## Cd3I2 (C2/m)
r2SCAN+D4, harmonic results
edge wavenumber ratio ν_high/ν_low for the first gap in the r2SCAN lattice vibration spectrum (1 in the absence of a gap): 1.23
r2SCAN-calculated energy of zero-point motion: 13.1 meV per atom
r2SCAN vibrational entropy at 298 K: 285.0 J/(mol K)

## Gd7HfV7SiO32 (I222)
harmonic phonons (r2SCAN, with PBEsol+U's Born charges) results
edge wavenumber ratio ν_high/ν_low for the first gap in the r2SCAN lattice vibration spectrum (1 in the absence of a gap): 1.1
r2SCAN-calculated energy of zero-point motion: 72.1 meV per atom
r2SCAN vibrational entropy at 298 K: 960 J/(mol K)
constant-volume heat capacity at 298 K (r2SCAN, harmonic approximation): 883 J/(mol K)

## monazite-type CaSO4 (P2_1/c)
r2SCAN+rVV10, harmonic results
edge wavenumber ratio ν_high/ν_low for the first gap in the r2SCAN lattice vibration spectrum (1 in the absence of a gap): 1.23
r2SCAN-calculated energy of zero-point motion: 91.2 meV per atom
vibrational entropy at 298 K (dispersion-corrected r2SCAN): 108.6 J/(mol K)
expt.: CaSO4 (insoluble anhydrite, Cmcm): standard entropy 106.7 J/(mol K) (298.15 K)

## NiTaO4 (I41md)
harmonic phonons (r2SCAN, with PBEsol+U's Born charges) results
edge wavenumber ratio ν_high/ν_low for the first gap in the r2SCAN lattice vibration spectrum (1 in the absence of a gap): 1.02
r2SCAN-calculated energy of zero-point motion: 69.5 meV per atom
r2SCAN vibrational entropy at 298 K: 108.6 J/(mol K)
constant-volume heat capacity at 298 K (r2SCAN, harmonic approximation): 112.2 J/(mol K)

## S (P4/n)
r2SCAN+rVV10, harmonic results
edge wavenumber ratio ν_high/ν_low for the first gap in the r2SCAN lattice vibration spectrum (1 in the absence of a gap): 1.4
r2SCAN-calculated energy of zero-point motion: 44.2 meV per atom
r2SCAN vibrational entropy at 298 K: 31.0 J/(mol K)
expt.: S (orthorhombic, Fddd): standard entropy 7.62 cal/(mol K)

## Y3InO6 (R-3)
r2SCAN, harmonic results
edge wavenumber ratio ν_high/ν_low for the first gap in the r2SCAN lattice vibration spectrum (1 in the absence of a gap): 1.02
r2SCAN-calculated energy of zero-point motion: 59.4 meV per atom
r2SCAN vibrational entropy at 298 K: 202 J/(mol K)

## ordered Cr2Ga0.5Al0.5C (P-6m2)
r2SCAN, harmonic results
edge wavenumber ratio ν_high/ν_low for the first gap in the r2SCAN lattice vibration spectrum (1 in the absence of a gap): 1.47
r2SCAN-calculated energy of zero-point motion: 63.0 meV per atom
r2SCAN vibrational entropy at 298 K: 76.8 J/(mol K)

## ordered CdTe0.25S0.75 (I-42m)
r2SCAN+rVV10, harmonic results
edge wavenumber ratio ν_high/ν_low for the first gap in the r2SCAN lattice vibration spectrum (1 in the absence of a gap): 1.05
r2SCAN-calculated energy of zero-point motion: 28.8 meV per atom
r2SCAN vibrational entropy at 298 K: 78.4 J/(mol K)